At the MACE-MPA-0 (machine-learned potential) level, Ca2AuGaO4 (P4/mmm) shows a unit cell volume of 108.2 Å³, a number of formula units Z of 1 and a volume per atom of 13.53 Å³. At the PET-OMat-S (machine-learned potential) level, CdS (R3m) shows a volume of the conventional unit cell (hexagonal axes) of 471.0 Å³, a number of atoms in the cell of 18 and a volume per atom of 26.17 Å³. According to GGA-PBEsol, tetragonal Ag2CuPTe4 (#82) has a unit cell volume (16 atoms) of 444.4 Å³. According to PET-MAD-S 1.6 (machine-learned potential), Ga3AlSb2As2 (Pmm2) has a unit cell volume of 206.8 Å³ and a number of atoms in the cell of 8. At the GGA-PBEsol level, rhombohedral HfV (#166) shows a volume of the conventional unit cell (hexagonal axes) of 104.8 Å³, a number of formula units Z of 3 and a volume per atom of 17.46 Å³. At the rev-vdW-DF2 level, Mn2InSn (P4/mmm) (remark: not the ground state) shows a unit cell volume of 68.90 Å³, a number of formula units Z of 1 and a volume per atom of 17.22 Å³. At the GGA-PBE level, hexagonal Sm7Rh3 (#186) shows a conventional cell volume (20 atoms) of 547.4 Å³. According to r²SCAN, A15 Ti3Pd has a unit cell volume (8 atoms) of 128.1 Å³.